a-SiO2/a-HfO2 interface with Na–Ba oxide interlayer (cation ratio 75:25); r²SCAN (remark: a learned potential made the glass); Δt (thickness added to the stack): 2.00 Å; ΔE per cation vs. crystalline oxide: -1.28 eV
a-SiO2/a-HfO2 interface with Ba–B oxide interlayer (cation ratio 75:25); r²SCAN (remark: a learned potential made the glass); Δt (thickness added to the stack): 2.84 Å; ΔE per cation vs. crystalline oxide: -1.31 eV